- Nd2AlO3N in #107: r²SCAN average on-site force constant of Nd 211 N/m, average on-site force constant of Al 324 N/m, average on-site force constant of O 200 N/m, average on-site force constant of N 178 N/m
- SrVHTeO6 in #14: r²SCAN average on-site force constant of Sr 101 N/m, average on-site force constant of V 811 N/m, average on-site force constant of H 223 N/m, average on-site force constant of Te 434 N/m, average on-site force constant of O 252 N/m
- barium strontium ruthenium oxide Ba3SrRu2O9 in #15: r²SCAN average on-site force constant of Ba 73 N/m, average on-site force constant of Sr 182 N/m, average on-site force constant of Ru 561 N/m, average on-site force constant of O 171 N/m
- magnesium tin telluride MgSn4Te5 in #166: r²SCAN+rVV10 average on-site force constant of Mg 37 N/m, average on-site force constant of Sn 43 N/m, average on-site force constant of Te 57 N/m
- La-Pd-Al compound LaPd2Al3 in #191: r²SCAN average on-site force constant of La 106 N/m, average on-site force constant of Pd 79 N/m, average on-site force constant of Al 101 N/m
- Zr5ZnSb3 in P63/mcm: r²SCAN average on-site force constant of Zr 153 N/m, average on-site force constant of Zn 120 N/m, average on-site force constant of Sb 150 N/m
- TiGeO4 in P21/c: r²SCAN average on-site force constant of Ti 304 N/m, average on-site force constant of Ge 374 N/m, average on-site force constant of O 246 N/m
- Ba4InSbO8 in #65: r²SCAN average on-site force constant of Ba 104 N/m, average on-site force constant of In 275 N/m, average on-site force constant of Sb 572 N/m, average on-site force constant of O 147 N/m
- chalcopyrite AgGaSe2 in I-42d: r²SCAN average on-site force constant of Ag 47 N/m, average on-site force constant of Ga 148 N/m, average on-site force constant of Se 130 N/m
- Cu3Au-type PdCu3: r²SCAN average on-site force constant of Pd 169 N/m, average on-site force constant of Cu 110 N/m
- Zn2GeTe4 in #121: r²SCAN+rVV10 average on-site force constant of Zn 87 N/m, average on-site force constant of Ge 162 N/m, average on-site force constant of Te 110 N/m
- Fe-Ni compound Fe2Ni in #63: r²SCAN average on-site force constant of Fe 168 N/m, average on-site force constant of Ni 140 N/m